{"compound": "scacchite (Cl2Mn)", "method": "LDA", "remark": "not the ground state", "unit cell volume (hexagonal axes) [Å³]": 185.2, "number of atoms in the cell": 9}
{"compound": "monoclinic CoNiSi4Ti2", "space_group": "Pm", "method": "HSE06", "unit cell volume (Z = 1) [Å³]": 100.8}
{"compound": "orthorhombic AgCd2I7", "space_group": "I212121", "method": "PBE", "unit cell volume [Å³]": 6293, "number of formula units Z": 4}
{"compound": "trigonal AlGa2P3", "space_group": "P-3m1", "method": "PET-OMat-S (machine-learned potential)", "unit cell volume (6 atoms) [Å³]": 101.6}
{"compound": "orthorhombic AgAlS2", "space_group": "Pna21", "method": "PBEsol", "unit cell volume [Å³]": 331.7, "number of atoms in the cell": 16}
{"compound": "trigonal CMoNTa", "space_group": "P3m1", "method": "SevenNet-l3i5 (machine-learned potential)", "unit cell volume (4 atoms) [Å³]": 44.29, "volume per atom [Å³]": 11.07}
{"compound": "ZrRuIrZn", "space_group": "Pmmm", "method": "r2SCAN", "unit cell volume (Z = 1) [Å³]": 61.40, "volume per atom [Å³]": 15.35}
{"compound": "hexagonal BCRe2", "space_group": "P-6m2", "method": "r2SCAN", "unit cell volume [Å³]": 163.0, "number of formula units Z": 4}
{"compound": "Rb4CaY2HfO8", "space_group": "Cmce", "method": "r2SCAN+rVV10", "unit cell volume (Z = 4) [Å³]": 1041, "volume per atom [Å³]": 16.27}
{"compound": "CsSnFBr2", "space_group": "P21/m", "method": "BEEF-vdW", "unit cell volume [Å³]": 354.9, "number of atoms in the cell": 10}
{"compound": "monoclinic Cl3In", "space_group": "C2/m", "method": "PET-OMATPES (a learned potential that was trained on r2SCAN), at its own relaxed structure and not DFT's", "unit cell volume [Å³]": 448.8, "number of formula units Z": 4, "volume per atom [Å³]": 28.05}
{"compound": "WO3", "space_group": "P-421m", "method": "HSE06", "unit cell volume [Å³]": 222.4, "number of atoms in the cell": 16}
{"compound": "Zn2Hg2SeTe3", "space_group": "Cm", "method": "BEEF-vdW", "unit cell volume (16 atoms) [Å³]": 520.1, "volume per atom [Å³]": 32.51}
{"compound": "monoclinic Ag2AuPt", "space_group": "C2/m", "method": "r2SCAN", "unit cell volume (8 atoms) [Å³]": 133.3}
{"compound": "monoclinic ordered Ti0.5Zr0.5SSe", "space_group": "C2/m", "method": "BEEF-vdW", "unit cell volume (12 atoms) [Å³]": 293.7}
{"compound": "tetragonal Ir5Pt", "space_group": "P4/mmm", "method": "GAM", "unit cell volume [Å³]": 87.41, "number of atoms in the cell": 6}